{"formula": "IrOsSbTeS2", "sg": "#29", "xc": "r²SCAN+rVV10", "unit cell volume (Z = 4) [Å³]": 442.6, "volume per atom [Å³]": 18.44}
{"formula": "In2PSb", "sg": "#160", "xc": "r²SCAN+SOC", "unit cell volume (hexagonal axes) [Å³]": 727.0, "number of formula units Z": 6}
{"formula": "TaNbS5", "sg": "#63", "xc": "DFT-PBE", "unit cell volume (Z = 4) [Å³]": 965.0}
{"formula": "Ca2Rh", "sg": "#140", "xc": "PET-OMat-S (machine-learned potential)", "unit cell volume (Z = 4) [Å³]": 313.3}
{"formula": "2H-AlP", "xc": "DFT-PBEsol", "unit cell volume (4 atoms) [Å³]": 83.05, "volume per atom [Å³]": 20.76}
{"formula": "ordered Sc2LiAl1.5Ga0.5", "sg": "#38", "xc": "DFT-r2SCAN", "unit cell volume [Å³]": 399.8, "number of atoms in the cell": 20}
{"formula": "dhcp Au", "xc": "DFT-PBEsol", "unit cell volume (4 atoms) [Å³]": 68.10, "volume per atom [Å³]": 17.02}
{"formula": "Nb2CN", "sg": "#166", "xc": "DFT-PBEsol", "unit cell volume (hexagonal axes, 48 atoms) [Å³]": 516.4}
{"formula": "Ba2Ga3Al4Si", "sg": "#115", "xc": "DFT-r2SCAN", "unit cell volume [Å³]": 224.8, "number of formula units Z": 1}
{"formula": "Na2TlYF8", "sg": "Pmmm", "xc": "DFT-r2SCAN", "unit cell volume [Å³]": 155.8, "number of atoms in the cell": 12}
{"formula": "Ag2NiGeS4", "sg": "#82", "xc": "PET-OMat-S (machine-learned potential)", "unit cell volume (16 atoms) [Å³]": 335.9}
{"formula": "BaZrMo2S6", "sg": "P-6", "xc": "DFT-r2SCAN", "unit cell volume [Å³]": 233.1, "number of formula units Z": 1}
{"formula": "Mo2P3", "sg": "#187", "xc": "DFT-r2SCAN", "unit cell volume (Z = 2) [Å³]": 155.4, "volume per atom [Å³]": 15.54}
{"formula": "Pb2NbO2(SeO3)2Cl", "sg": "P21", "xc": "r²SCAN+D4", "unit cell volume [Å³]": 460.9, "number of formula units Z": 2}
{"formula": "LiInCo4Se8", "sg": "#216", "xc": "DFT (LDA)", "unit cell volume [Å³]": 1045, "number of atoms in the cell": 56, "volume per atom [Å³]": 18.66}
{"formula": "LiInPCl", "sg": "#187", "xc": "PET-MAD-S 1.6 (machine-learned potential)", "unit cell volume [Å³]": 102.2, "number of formula units Z": 1}
{"formula": "MoCu3Al6", "sg": "#156", "xc": "DFT-PBEsol", "unit cell volume [Å³]": 151.2, "number of formula units Z": 1}
{"formula": "BiS", "sg": "#164", "xc": "r²SCAN+D3(BJ)", "unit cell volume [Å³]": 330.7, "number of formula units Z": 6}
{"formula": "Na3Tl4", "sg": "#166", "xc": "DFT-r2SCAN", "unit cell volume (hexagonal axes) [Å³]": 600.8, "number of formula units Z": 3}
{"formula": "ordered CdS0.5Se0.5", "sg": "#160", "xc": "MACE-MPA-0+D3(BJ) (machine-learned potential)", "unit cell volume (hexagonal axes) [Å³]": 649.6, "number of atoms in the cell": 24}
{"formula": "Li2MgSnTe4", "sg": "#82", "xc": "PET-OMat-S (machine-learned potential)", "unit cell volume [Å³]": 539.4, "number of atoms in the cell": 16}
{"formula": "MnTaNbO6", "sg": "#18", "xc": "r²SCAN+U", "unit cell volume [Å³]": 425.5, "number of atoms in the cell": 36}
{"formula": "MgSc2Se", "sg": "R-3m", "xc": "MS2", "unit cell volume (hexagonal axes) [Å³]": 275.7, "number of atoms in the cell": 12, "volume per atom [Å³]": 22.97}
{"formula": "BaSrBi4S12", "sg": "#12", "xc": "DFT-HSE06", "unit cell volume [Å³]": 1042, "number of formula units Z": 2, "volume per atom [Å³]": 28.95}
{"formula": "Ga2Al3AsSb4", "sg": "#8", "xc": "DFT-r2SCAN", "unit cell volume [Å³]": 557.7, "number of formula units Z": 2}
{"formula": "CsKNa2", "sg": "P4/mmm", "xc": "DFT-PBE", "unit cell volume [Å³]": 250.3, "number of formula units Z": 1}
{"formula": "ordered Sc0.5Al0.5N", "sg": "#123", "xc": "DFT-PBEsol", "unit cell volume [Å³]": 39.66, "number of atoms in the cell": 4, "volume per atom [Å³]": 9.914}
{"formula": "LiRh", "sg": "P-6m2", "xc": "DFT-PBEsol", "unit cell volume [Å³]": 26.20, "number of atoms in the cell": 2, "volume per atom [Å³]": 13.10}
{"formula": "Nb2Pd3", "sg": "Immm", "xc": "r²SCAN+SOC", "unit cell volume (10 atoms) [Å³]": 158.5}
{"formula": "Au2AgZn4", "sg": "#166", "xc": "DFT-r2SCAN", "unit cell volume (hexagonal axes) [Å³]": 347.9, "number of formula units Z": 3}
{"formula": "SnGe2SeTe2", "sg": "#156", "xc": "MACE-MPA-0 (machine-learned potential)", "unit cell volume [Å³]": 171.9, "number of formula units Z": 1}
{"formula": "SrBiNO2", "sg": "#140", "xc": "DFT-PBEsol", "unit cell volume (Z = 4) [Å³]": 295.4}